DFT results

We ran r²SCAN+SOC on C28H18N4O8Zn2 (space group P-1) and found that its VB spin splitting is 0.00 meV, its α (VB spin splitting) is 0.00 eV Å, its spin splitting of the conduction band is 0.00 meV and its SOC-induced spin-splitting parameter α (conduction band) is 0.00 eV Å.

When I6InK2Rb3 (space group C2/m) is calculated with r²SCAN+SOC, the VB spin splitting is 0.00 meV, the α (VB spin splitting) is 0.00 eV Å, the spin splitting of the conduction band is 0.00 meV and the SOC-induced spin-splitting parameter α (conduction band) is 0.00 eV Å.

When AsBrS (space group P2_1/c) is calculated with r²SCAN+SOC, the VB spin splitting is 0.00 meV, the α (VB spin splitting) is 0.00 eV Å, the spin splitting of the conduction band is 0.00 meV and the SOC-induced spin-splitting parameter α (conduction band) is 0.00 eV Å.

When Zn7(SO4)2(OH)10 (space group P-1) is calculated with r²SCAN+SOC, the VB spin splitting is 0.00 meV, the α (VB spin splitting) is 0.00 eV Å, the spin splitting of the conduction band is 0.00 meV and the SOC-induced spin-splitting parameter α (conduction band) is 0.00 eV Å.

We ran r²SCAN+SOC on C12H12NaO12Y (space group C222_1) and found that its VB spin splitting is 0.00 meV and its spin splitting of the conduction band is 0.00 meV.

We ran r²SCAN+SOC on K2CdSb(SH)S3 (space group P-1) and found that its VB spin splitting is 0.00 meV, its α (VB spin splitting) is 0.00 eV Å, its spin splitting of the conduction band is 0.00 meV and its SOC-induced spin-splitting parameter α (conduction band) is 0.00 eV Å.

When Cl8Li2Pb3 (space group C2/m) is calculated with r²SCAN+SOC, the VB spin splitting is 0.00 meV, the α (VB spin splitting) is 0.00 eV Å, the spin splitting of the conduction band is 0.00 meV and the SOC-induced spin-splitting parameter α (conduction band) is 0.00 eV Å.

We ran r²SCAN+SOC on NaLaHgF6 (space group P3) and found that its VB spin splitting is 0.00 meV and its spin splitting of the conduction band is 0.00 meV.

When Pb2S6SrU (space group R3) is calculated with r²SCAN+SOC, the VB spin splitting is 34 meV, the α (VB spin splitting) is 0.11 eV Å and the spin splitting of the conduction band is 74 meV.

We ran r²SCAN+SOC on ordered BaSe0.75S0.25 (space group Cmmm) and found that its VB spin splitting is 0.00 meV, its α (VB spin splitting) is 0.00 eV Å, its spin splitting of the conduction band is 0.00 meV and its SOC-induced spin-splitting parameter α (conduction band) is 0.00 eV Å.

We ran r²SCAN+SOC on lanthanum borate (space group R3m) and found that its VB spin splitting is 0.00 meV and its spin splitting of the conduction band is 0.00 meV.

We ran r²SCAN+SOC on MoO6Sb2 (space group P-1) and found that its VB spin splitting is 0.00 meV, its α (VB spin splitting) is 0.00 eV Å, its spin splitting of the conduction band is 0.00 meV and its SOC-induced spin-splitting parameter α (conduction band) is 0.00 eV Å.

We ran r²SCAN+SOC on Mg2SbO2(AsO4) (space group Cmcm) and found that its VB spin splitting is 0.00 meV, its α (VB spin splitting) is 0.00 eV Å, its spin splitting of the conduction band is 0.00 meV and its SOC-induced spin-splitting parameter α (conduction band) is 0.00 eV Å.

We ran r²SCAN+SOC on iridium diphosphide (space group P2_1/c) and found that its VB spin splitting is 0.00 meV, its α (VB spin splitting) is 0.00 eV Å, its spin splitting of the conduction band is 0.00 meV and its SOC-induced spin-splitting parameter α (conduction band) is 0.00 eV Å.

We ran r²SCAN+SOC on O12Rb2TeW3 (space group P31c) and found that its VB spin splitting is 0.00 meV, its spin splitting of the conduction band is 7 meV and its SOC-induced spin-splitting parameter α (conduction band) is 0.18 eV Å.

We ran r²SCAN+SOC on O8PbRb2Se2 (space group R-3m) and found that its VB spin splitting is 0.00 meV, its α (VB spin splitting) is 0.00 eV Å, its spin splitting of the conduction band is 0.00 meV and its SOC-induced spin-splitting parameter α (conduction band) is 0.00 eV Å.

When C30H24N10O2 (space group P-1) is calculated with r²SCAN+SOC, the VB spin splitting is 0.00 meV, the α (VB spin splitting) is 0.00 eV Å, the spin splitting of the conduction band is 0.00 meV and the SOC-induced spin-splitting parameter α (conduction band) is 0.00 eV Å.

We ran r²SCAN+SOC on La2O5Tc (space group I4/m) and found that its VB spin splitting is 0.00 meV, its α (VB spin splitting) is 0.00 eV Å, its spin splitting of the conduction band is 0.00 meV and its SOC-induced spin-splitting parameter α (conduction band) is 0.00 eV Å.

When JBW zeolite silica is calculated with r²SCAN+SOC, the VB spin splitting is 0.00 meV, the α (VB spin splitting) is 0.00 eV Å, the spin splitting of the conduction band is 0.00 meV and the SOC-induced spin-splitting parameter α (conduction band) is 0.00 eV Å.

We ran r²SCAN+SOC on CdSTe4Zn4 (space group Imm2) and found that its VB spin splitting is 0.00 meV, its spin splitting of the conduction band is 0.00 meV and its SOC-induced spin-splitting parameter α (conduction band) is 0.10 eV Å.

We ran r²SCAN+SOC on C12H12Cl6Cu2Zr (space group P2_1/m) and found that its VB spin splitting is 0.00 meV, its α (VB spin splitting) is 0.00 eV Å, its spin splitting of the conduction band is 0.00 meV and its SOC-induced spin-splitting parameter α (conduction band) is 0.00 eV Å.

When Br6CaK4 (space group R-3c) is calculated with r²SCAN+SOC, the VB spin splitting is 0.00 meV, the α (VB spin splitting) is 0.00 eV Å, the spin splitting of the conduction band is 0.00 meV and the SOC-induced spin-splitting parameter α (conduction band) is 0.00 eV Å.

When Bi2CuNbO6 (space group P2_1/c) is calculated with r²SCAN+SOC, the VB spin splitting is 0.00 meV, the α (VB spin splitting) is 0.00 eV Å, the spin splitting of the conduction band is 0.00 meV and the SOC-induced spin-splitting parameter α (conduction band) is 0.00 eV Å.

When AgPbAsS3 (space group P21/c) is calculated with r²SCAN+SOC, the VB spin splitting is 0.00 meV, the α (VB spin splitting) is 0.00 eV Å, the spin splitting of the conduction band is 0.00 meV and the SOC-induced spin-splitting parameter α (conduction band) is 0.00 eV Å.